DFT results

| compound | space group | functional | result |
|---|---|---|---|
| CsMg<sub>4</sub>SbTe<sub>3</sub> | P2<sub>1</sub>, #4 | optB86b-vdW | unit cell volume 620.1 Å³; number of formula units Z 2 |
| CaPb2SnTe4 | P2/m | r2SCAN meta-GGA | unit cell volume (8 atoms) 271.0 Å³ |
| ZrTiAs<sub>2</sub> | P6<sub>3</sub>mc, #186 | r2SCAN meta-GGA | unit cell volume (8 atoms) 151.0 Å³ |
| rock-salt ytterbium monoselenide | - | PBEsol, at 300 K with vibrations, on the crystal relaxed again in that | unit cell volume 190.6 Å³; number of formula units Z 4 |
| Ca3Hg2AsP3 | Cm | DFT-LDA | unit cell volume 383.4 Å³; number of atoms in the cell 18; volume per atom 21.30 Å³ |
| WO<sub>3</sub> (tungstic oxide) | R-3c, #167 | DFT (PBE) | unit cell volume (hexagonal axes) 337.1 Å³; number of formula units Z 6 |
| UOs<sub>4</sub>P<sub>12</sub> | Im-3, #204 | r2SCAN meta-GGA | unit cell volume (Z = 2) 528.0 Å³; volume per atom 15.53 Å³ |
| Zn2SeO | P-4m2 | AM05 | unit cell volume 65.53 Å³; number of atoms in the cell 4 |
| Y<sub>4</sub>InSe<sub>3</sub> | I4/mmm, #139 | PET-MAD-S 1.6 (machine-learned potential) | unit cell volume 415.4 Å³; number of atoms in the cell 16; volume per atom 25.97 Å³ |
| VN | P63/mmc | r²SCAN+rVV10 | unit cell volume (Z = 2) 34.39 Å³ |
| TaW<sub>3</sub>S<sub>7</sub>Te | P3m1, #156 | r²SCAN+D3(BJ) | unit cell volume 229.6 Å³; number of atoms in the cell 12 |
| Nb2TaVC4 | R-3m | r2SCAN meta-GGA | unit cell volume (hexagonal axes, 24 atoms) 255.8 Å³ |